DFT results

When calcium imide in Pnma is calculated with r2SCAN meta-GGA, the cell volume V is 135.6 Å³, the number of formula units Z is 4 and the volume per atom is 11.30 Å³.
We ran r2SCAN meta-GGA on Lu2Ni12As7 in P-6 and found that its cell volume V (Z = 1) is 280.3 Å³.
When Ba<sub>4</sub>La<sub>4</sub>AlTi<sub>7</sub>O<sub>21</sub>N<sub>3</sub> in P1 is calculated with r2SCAN meta-GGA, the unit cell volume is 497.6 Å³, the number of formula units Z is 1 and the volume per atom is 12.44 Å³.
When La<sub>4</sub>AuO<sub>4</sub>I<sub>3</sub> in Amm2 is calculated with r2SCAN+rVV10, the unit-cell volume is 580.1 Å³ and the number of formula units Z is 2.
We ran revPBE on rock salt barium monotelluride in Fm-3m and found that its unit cell volume is 364.2 Å³, its number of formula units Z is 4 and its volume per atom is 45.52 Å³.
We ran r2SCAN+rVV10 on C<sub>17</sub>H<sub>19</sub>ClN<sub>2</sub>O in P-1 and found that its unit-cell volume is 728.8 Å³ and its number of formula units Z is 2.
When Ti3O4 in I-43d is calculated with DFT (PBE), the volume of the conventional unit cell (28 atoms) is 259.0 Å³.
When In<sub>2</sub>SnO<sub>4</sub> in P2<sub>1</sub>/c is calculated with r2SCAN+rVV10, the unit cell volume is 417.8 Å³, the number of atoms in the cell is 28 and the volume per atom is 14.92 Å³.